Simulation summary

orthorhombic RaGeF4 (Aem2); r2SCAN+rVV10; magnetic moment: 0.00 μB/formula unit
tetragonal Ag3Co3Sb2 (P4mm); PW91 (remark: another spin order may be lower); net magnetic moment per f.u.: 3.47 μ_B
trigonal Ba4Na2O5 (P-3m1); r2SCAN+rVV10; magnetic moment: 0.00 μB/formula unit
rocksalt MnTe (Fm-3m); DFT-r2SCAN (remark: not the ground state); total spin moment: 4.99 μB/formula unit
tetragonal In3Te2Se (I4/mmm); r2SCAN+rVV10; total magnetic moment per formula unit: 0.00 μB
K3GeClF6 (P4/mbm); DFT-r2SCAN; total magnetic moment: 0.00 μB/formula unit
monoclinic FeTiTa4 (C2/m); DFT-PBEsol; net magnetic moment per f.u.: 0.06 μ_B
rhombohedral Ru9ScY2 (R-3m); DFT-r2SCAN (remark: another spin order may be lower); net moment: 4.10 μB/formula unit
tetragonal NiRu5Ti4 (P4/mmm); DFT-PBEsol (remark: another spin order may be lower); net magnetic moment: 1.31 μB/formula unit
tetragonal Ir2TaMg2 (I4/mmm); DFT-r2SCAN; total magnetic moment: 0.00 μB per formula unit
monoclinic VNiSe4 (Cm); r2SCAN+rVV10; net magnetic moment: 1.29 μB per formula unit
monoclinic TiNaRbO3 (C2/c); DFT-HSE06; magnetic moment: 0.00 μB per formula unit
orthorhombic InCu2BiTe4 (Pnma); r2SCAN+rVV10; total magnetic moment: 0.00 μB/formula unit
monoclinic PtMnSe4 (C2/m); r2SCAN+rVV10 (remark: other calculations of this phase find no net moment); total spin moment per formula unit: 3.09 μB
orthorhombic ZnCo2B2 (Pmmn); DFT-r2SCAN; total spin moment: 0.00 μB per formula unit
rhombohedral Pb2Rb2O3 (R-3m); DFT-HSE06; magnetic moment: 0.00 μB per formula unit